DFT results

## LiAlSi2O6·H2O (space group P1)
r2SCAN results
remark: signs depend on the cell's orientation
piezoelectric modulus d11: 3.1 pC/N
piezoelectric modulus d12: -0.1 pC/N
piezoelectric modulus d13: -1.6 pC/N
piezoelectric modulus d14: 2.5 pC/N
piezoelectric modulus d15: -0.8 pC/N
piezoelectric modulus d16: -1.1 pC/N

## SrLa2HfO6 (space group R3)
r2SCAN results
remark: signs depend on the cell's orientation
piezoelectric modulus d11: -1.9 pC/N
piezoelectric modulus d14: -0.1 pC/N
piezoelectric modulus d15: -7.2 pC/N
piezoelectric modulus d22: -1.1 pC/N
piezoelectric modulus d31: 0.6 pC/N
piezoelectric modulus d33: -11.7 pC/N

## YFeSbO6 (space group P312)
r²SCAN+U and PBEsol+U results
remark: signs depend on the cell's orientation
piezoelectric modulus d14: 2.0 pC/N
piezoelectric modulus d22: -3.4 pC/N

## MgGe(SO4)3 (space group R3c)
r2SCAN results
remark: signs depend on the cell's orientation
piezoelectric modulus d15: -4.2 pC/N
piezoelectric modulus d22: 1.9 pC/N
piezoelectric modulus d31: -0.5 pC/N
piezoelectric modulus d33: 0.7 pC/N

## ZnNiSnF6 (space group P312)
r²SCAN+U and HSE06 results
remark: signs depend on the cell's orientation
piezoelectric modulus d14: -13.3 pC/N
piezoelectric modulus d22: 9.3 pC/N

## ordered Cd0.5Zn0.5Te0.5Se0.5 (space group Cc)
r²SCAN+rVV10 and r²SCAN results
remark: signs depend on the cell's orientation
piezoelectric modulus d11: 0.1 pC/N
piezoelectric modulus d12: 0.1 pC/N
piezoelectric modulus d13: 0.2 pC/N
piezoelectric modulus d15: -3.3 pC/N
piezoelectric modulus d24: 3.5 pC/N
piezoelectric modulus d26: 0.8 pC/N

## AgCu2VSe4 (space group P-42m)
r2SCAN results
remark: signs depend on the cell's orientation
piezoelectric modulus d14: -9.3 pC/N
piezoelectric modulus d36: -7.0 pC/N

## MnGeTeO6 (space group P312)
r²SCAN+U and HSE06 results
remark: signs depend on the cell's orientation
piezoelectric modulus d14: -1.5 pC/N
piezoelectric modulus d22: -0.1 pC/N

## TiMnPtAl (space group F-43m)
r2SCAN results
remark: signs depend on the cell's orientation
piezoelectric modulus d14: -11.3 pC/N